r²SCAN+rVV10 and r²SCAN predicts that gamma-selenium dioxide has a longitudinal e_max of 1.09 C/m², a highest longitudinal piezoelectric charge constant d of 37.0 pC/N, a largest shear piezoelectric modulus d of 68.1 pC/N, a magnitude of dh of 23.7 pC/N, a max. longitudinal piezo voltage constant g of 426 mV m/N and a highest thickness coupling coefficient k_t² of 27.8 %.

r2SCAN gives Rb3VO(CO3)(O2)2 [Cm] a longitudinal e_max of 0.24 C/m², a highest longitudinal piezoelectric charge constant d of 9.4 pC/N, a largest shear piezoelectric modulus d of 19.1 pC/N, a magnitude of dh of 1.0 pC/N, a max. longitudinal piezo voltage constant g of 164 mV m/N and a highest thickness coupling coefficient k_t² of 1.7 %.

r2SCAN gives SrZnOTe [P6_3mc] a longitudinal e_max of 0.38 C/m², a highest longitudinal piezoelectric charge constant d of 6.5 pC/N, a largest shear piezoelectric modulus d of 15.4 pC/N, a magnitude of dh of 2.8 pC/N, a max. longitudinal piezo voltage constant g of 64.2 mV m/N and a highest thickness coupling coefficient k_t² of 1.7 %.

r²SCAN+rVV10 and r²SCAN predicts that SbSeS5 [P1] has a longitudinal e_max of 0.38 C/m², a magnitude of dh of 29.1 pC/N, a highest thickness coupling coefficient k_t² of 7.7 %, a maximum thickness-shear electromechanical coupling coefficient k² of 6.2 %, a maximum effective transverse piezoelectric coefficient e31,f of 0.18 C/m² and a max. energy harvesting FoM of 0.46 GPa.

r²SCAN+U and HSE06 gives V5O12 [C2] a longitudinal e_max of 0.71 C/m², a highest longitudinal piezoelectric charge constant d of 16.8 pC/N, a largest shear piezoelectric modulus d of 22.7 pC/N, a magnitude of dh of 8.2 pC/N, a max. longitudinal piezo voltage constant g of 149 mV m/N and a highest thickness coupling coefficient k_t² of 5.5 %.

r2SCAN gives P2Te2O9 [Cc] a longitudinal e_max of 0.35 C/m², a highest longitudinal piezoelectric charge constant d of 6.2 pC/N, a largest shear piezoelectric modulus d of 9.3 pC/N, a magnitude of dh of 4.2 pC/N, a max. longitudinal piezo voltage constant g of 48.9 mV m/N and a highest thickness coupling coefficient k_t² of 1.4 %.

r2SCAN gives ZnBe3O4 [I-42m] a longitudinal e_max of 0.31 C/m², a highest longitudinal piezoelectric charge constant d of 1.0 pC/N, a largest shear piezoelectric modulus d of 1.9 pC/N, a magnitude of dh of 0.0 pC/N, a max. longitudinal piezo voltage constant g of 13.9 mV m/N and a highest thickness coupling coefficient k_t² of 0.3 %.

PBEsol+U gives CuV5O12 [C2] a longitudinal e_max of 0.21 C/m², a highest longitudinal piezoelectric charge constant d of 5.1 pC/N, a largest shear piezoelectric modulus d of 12.2 pC/N, a magnitude of dh of 1.4 pC/N, a max. longitudinal piezo voltage constant g of 39.1 mV m/N and a highest thickness coupling coefficient k_t² of 0.3 %.

r2SCAN gives GaTaO4 [I41md] a longitudinal e_max of 0.91 C/m², a highest longitudinal piezoelectric charge constant d of 2.3 pC/N, a largest shear piezoelectric modulus d of 3.7 pC/N, a magnitude of dh of 1.7 pC/N, a max. longitudinal piezo voltage constant g of 10.7 mV m/N and a highest thickness coupling coefficient k_t² of 0.9 %.

r2SCAN gives BaPtTeO6 [P312] a longitudinal e_max of 0.27 C/m², a highest longitudinal piezoelectric charge constant d of 3.7 pC/N, a largest shear piezoelectric modulus d of 8.1 pC/N, a magnitude of dh of 0.0 pC/N, a max. longitudinal piezo voltage constant g of 39.7 mV m/N and a highest thickness coupling coefficient k_t² of 0.4 %.

r2SCAN gives BaCuP [P-6m2] a longitudinal e_max of 0.28 C/m², a highest longitudinal piezoelectric charge constant d of 3.0 pC/N, a largest shear piezoelectric modulus d of 6.0 pC/N, a magnitude of dh of 0.0 pC/N, a max. longitudinal piezo voltage constant g of 18.0 mV m/N and a highest thickness coupling coefficient k_t² of 0.4 %.